DFT results

Ge2TeSe (R3m), holes by r2SCAN with spin–orbit coupling (remark: The undoped crystal's own electrons and holes change the coefficient by 10 μV/K or more up to 10¹⁸ per cm³ at 300 K, up to 10¹⁹ at 600 K and up to 10²⁰ at 900 K, and the second set's often at heavier doping and lower temperature too. Those values, of which some even have their sign reversed, hang on the gap, and on giving electrons and holes the same relaxation time. r2SCAN usually makes a gap too narrow. HSE06 gives these bands a gap of 0.30 eV) => thermopower at room temperature for a doping level of 1e+18 cm⁻³ 109 μV/K, thermopower at room temperature for a doping level of 1e+19 cm⁻³ 235 μV/K, thermopower at room temperature for a doping level of 1e+20 cm⁻³ 70 μV/K, thermopower at room temperature for a doping level of 1e+21 cm⁻³ 24 μV/K
Nd$_{4}$O$_{4}$Se$_{3}$ (Amm2), electron carriers by HSE06 => thermopower at room temperature for a doping level of 1e+18 cm⁻³ -453 μV/K, thermopower at room temperature for a doping level of 1e+19 cm⁻³ -262 μV/K, thermopower at room temperature for a doping level of 1e+20 cm⁻³ -116 μV/K, thermopower at room temperature for a doping level of 1e+21 cm⁻³ -33 μV/K
barium nonahydridorhenate (BaReH$_{9}$) (P6$_{3}$/mmc), electron carriers by r2SCAN with spin–orbit coupling => thermopower at room temperature for a doping level of 1e+18 cm⁻³ -544 μV/K, thermopower at room temperature for a doping level of 1e+19 cm⁻³ -347 μV/K, thermopower at room temperature for a doping level of 1e+20 cm⁻³ -162 μV/K
B2 RhGa (Pm-3m), holes by r2SCAN with spin–orbit coupling (remark: The undoped crystal's own electrons and holes change the coefficient by 10 μV/K or more up to 10²¹ per cm³ at 300 K, up to 10²¹ at 600 K and up to 10²¹ at 900 K, and the second set's often at heavier doping and lower temperature too. Those values, of which some even have their sign reversed, hang on the overlap, and on giving electrons and holes the same relaxation time. HSE06 gives these bands no gap) => thermopower at room temperature for a doping level of 1e+18 cm⁻³ -4 μV/K, thermopower at room temperature for a doping level of 1e+19 cm⁻³ -4 μV/K, thermopower at room temperature for a doping level of 1e+20 cm⁻³ -4 μV/K, thermopower at room temperature for a doping level of 1e+21 cm⁻³ -4 μV/K
MgAl2Te3Se (P1), holes by r2SCAN with spin–orbit coupling => thermopower at room temperature for a doping level of 1e+18 cm⁻³ 528 μV/K, thermopower at room temperature for a doping level of 1e+19 cm⁻³ 334 μV/K, thermopower at room temperature for a doping level of 1e+20 cm⁻³ 175 μV/K, thermopower at room temperature for a doping level of 1e+21 cm⁻³ 84 μV/K
silver pyrosulfate (Ag$_{2}$S$_{2}$O$_{7}$) (P$\bar{1}$), holes by HSE06 with spin–orbit coupling (remark: The holes are so heavy that they may hop rather than move in bands, which the calculation assumes) => thermopower at room temperature for a doping level of 1e+18 cm⁻³ 723 μV/K, thermopower at room temperature for a doping level of 1e+19 cm⁻³ 525 μV/K, thermopower at room temperature for a doping level of 1e+20 cm⁻³ 328 μV/K, thermopower at room temperature for a doping level of 1e+21 cm⁻³ 142 μV/K
SrH4P2O6 (P-1), electrons by r2SCAN with spin–orbit coupling => thermopower at room temperature for a doping level of 1e+18 cm⁻³ -694 μV/K, thermopower at room temperature for a doping level of 1e+19 cm⁻³ -496 μV/K, thermopower at room temperature for a doping level of 1e+20 cm⁻³ -300 μV/K, thermopower at room temperature for a doping level of 1e+21 cm⁻³ -125 μV/K
Zn$_{4}$TeSe$_{2}$S (I$\bar{4}$2m), holes by r2SCAN with spin–orbit coupling => thermopower at room temperature for a doping level of 1e+18 cm⁻³ 464 μV/K, thermopower at room temperature for a doping level of 1e+19 cm⁻³ 279 μV/K, thermopower at room temperature for a doping level of 1e+20 cm⁻³ 136 μV/K, thermopower at room temperature for a doping level of 1e+21 cm⁻³ 46 μV/K
HfCa$_{2}$S$_{4}$ (Cmmm), electron carriers by HSE06 with spin–orbit coupling => thermopower at room temperature for a doping level of 1e+18 cm⁻³ -468 μV/K, thermopower at room temperature for a doping level of 1e+19 cm⁻³ -275 μV/K, thermopower at room temperature for a doping level of 1e+20 cm⁻³ -122 μV/K, thermopower at room temperature for a doping level of 1e+21 cm⁻³ -48 μV/K
Pt$_{2}$TlSe$_{3}$ (P$\bar{3}$m1), holes by r2SCAN with spin–orbit coupling (remark: The undoped crystal's own electrons and holes change the coefficient by 10 μV/K or more up to 10¹⁸ per cm³ at 600 K and up to 10¹⁹ at 900 K, and the second set's often at heavier doping and lower temperature too. Those values hang on the gap, and on giving electrons and holes the same relaxation time. r2SCAN usually makes a gap too narrow. HSE06 gives these bands a gap of 0.92 eV) => thermopower at room temperature for a doping level of 1e+18 cm⁻³ 495 μV/K, thermopower at room temperature for a doping level of 1e+19 cm⁻³ 305 μV/K, thermopower at room temperature for a doping level of 1e+20 cm⁻³ 146 μV/K, thermopower at room temperature for a doping level of 1e+21 cm⁻³ 52 μV/K
Sn$_{2}$K$_{2}$S$_{5}$ (C2/c), electron carriers by r2SCAN with spin–orbit coupling => thermopower at room temperature for a doping level of 1e+18 cm⁻³ -515 μV/K, thermopower at room temperature for a doping level of 1e+19 cm⁻³ -319 μV/K, thermopower at room temperature for a doping level of 1e+20 cm⁻³ -143 μV/K, thermopower at room temperature for a doping level of 1e+21 cm⁻³ -43 μV/K
wurtzite boron phosphide (P6$_{3}$mc), electron carriers by HSE06 with spin–orbit coupling => thermopower at room temperature for a doping level of 1e+18 cm⁻³ -416 μV/K, thermopower at room temperature for a doping level of 1e+19 cm⁻³ -224 μV/K, thermopower at room temperature for a doping level of 1e+20 cm⁻³ -86 μV/K, thermopower at room temperature for a doping level of 1e+21 cm⁻³ -43 μV/K
arsenic selenide (As$_{2}$Se$_{3}$) (P$\bar{3}$m1), electron carriers by HSE06 with spin–orbit coupling => thermopower at room temperature for a doping level of 1e+18 cm⁻³ -340 μV/K, thermopower at room temperature for a doping level of 1e+19 cm⁻³ -190 μV/K, thermopower at room temperature for a doping level of 1e+20 cm⁻³ -92 μV/K, thermopower at room temperature for a doping level of 1e+21 cm⁻³ -45 μV/K
barium aluminum tantalate (Ba$_{2}$AlTaO$_{6}$) (Fm$\bar{3}$m), holes by r2SCAN with spin–orbit coupling => thermopower at room temperature for a doping level of 1e+18 cm⁻³ 742 μV/K, thermopower at room temperature for a doping level of 1e+19 cm⁻³ 544 μV/K, thermopower at room temperature for a doping level of 1e+20 cm⁻³ 348 μV/K, thermopower at room temperature for a doping level of 1e+21 cm⁻³ 163 μV/K
lithium strontium orthosilicate (Li$_{2}$SrSiO$_{4}$) (P3$_{1}$21), electron carriers by r2SCAN with spin–orbit coupling => thermopower at room temperature for a doping level of 1e+18 cm⁻³ -438 μV/K, thermopower at room temperature for a doping level of 1e+19 cm⁻³ -246 μV/K, thermopower at room temperature for a doping level of 1e+20 cm⁻³ -92 μV/K, thermopower at room temperature for a doping level of 1e+21 cm⁻³ -21 μV/K
BaSi$_{6}$ON$_{8}$ (Imm2), holes by r2SCAN with spin–orbit coupling => thermopower at room temperature for a doping level of 1e+18 cm⁻³ 665 μV/K, thermopower at room temperature for a doping level of 1e+19 cm⁻³ 468 μV/K, thermopower at room temperature for a doping level of 1e+20 cm⁻³ 283 μV/K, thermopower at room temperature for a doping level of 1e+21 cm⁻³ 152 μV/K
Ba2Sc2O5 (Pbam), electrons by HSE06 with spin–orbit coupling => thermopower at room temperature for a doping level of 1e+18 cm⁻³ -509 μV/K, thermopower at room temperature for a doping level of 1e+19 cm⁻³ -314 μV/K, thermopower at room temperature for a doping level of 1e+20 cm⁻³ -143 μV/K, thermopower at room temperature for a doping level of 1e+21 cm⁻³ -45 μV/K
Bi$_{2}$Ge$_{2}$Te$_{5}$ (R3m), holes by r2SCAN with spin–orbit coupling (remark: The undoped crystal's own electrons and holes change the coefficient by 10 μV/K or more up to 10¹⁹ per cm³ at 300 K, up to 10²⁰ at 600 K and up to 10²⁰ at 900 K, and the second set's often at heavier doping and lower temperature too. Those values, of which some even have their sign reversed, hang on the overlap, and on giving electrons and holes the same relaxation time. r2SCAN can close a real gap. HSE06 gives these bands no gap) => thermopower at room temperature for a doping level of 1e+18 cm⁻³ 46 μV/K, thermopower at room temperature for a doping level of 1e+19 cm⁻³ 54 μV/K, thermopower at room temperature for a doping level of 1e+20 cm⁻³ 39 μV/K, thermopower at room temperature for a doping level of 1e+21 cm⁻³ 8 μV/K
Bi2O2Te (I4/mmm), electrons by HSE06 with spin–orbit coupling => thermopower at room temperature for a doping level of 1e+18 cm⁻³ -19 μV/K, thermopower at room temperature for a doping level of 1e+19 cm⁻³ -108 μV/K, thermopower at room temperature for a doping level of 1e+20 cm⁻³ -63 μV/K
WNa$_{5}$O$_{4}$N (Cmc2$_{1}$), electron carriers by r2SCAN with spin–orbit coupling => thermopower at room temperature for a doping level of 1e+18 cm⁻³ -623 μV/K, thermopower at room temperature for a doping level of 1e+19 cm⁻³ -426 μV/K, thermopower at room temperature for a doping level of 1e+20 cm⁻³ -236 μV/K, thermopower at room temperature for a doping level of 1e+21 cm⁻³ -84 μV/K
SnCdAsP (Cc), electron carriers by HSE06 with spin–orbit coupling => thermopower at room temperature for a doping level of 1e+18 cm⁻³ -151 μV/K, thermopower at room temperature for a doping level of 1e+19 cm⁻³ -47 μV/K
hafnia (HfO$_{2}$) (Pbca), electron carriers by HSE06 with spin–orbit coupling => thermopower at room temperature for a doping level of 1e+18 cm⁻³ -538 μV/K, thermopower at room temperature for a doping level of 1e+19 cm⁻³ -342 μV/K, thermopower at room temperature for a doping level of 1e+20 cm⁻³ -160 μV/K, thermopower at room temperature for a doping level of 1e+21 cm⁻³ -58 μV/K
anti-K2NiF4-type Bi$_{2}$Ba$_{4}$O, electron carriers by HSE06 with spin–orbit coupling => thermopower at room temperature for a doping level of 1e+18 cm⁻³ -302 μV/K, thermopower at room temperature for a doping level of 1e+19 cm⁻³ -131 μV/K, thermopower at room temperature for a doping level of 1e+20 cm⁻³ -43 μV/K
Y3TaO7 (C2221), holes by r2SCAN with spin–orbit coupling => thermopower at room temperature for a doping level of 1e+18 cm⁻³ 591 μV/K, thermopower at room temperature for a doping level of 1e+19 cm⁻³ 394 μV/K, thermopower at room temperature for a doping level of 1e+20 cm⁻³ 204 μV/K, thermopower at room temperature for a doping level of 1e+21 cm⁻³ 77 μV/K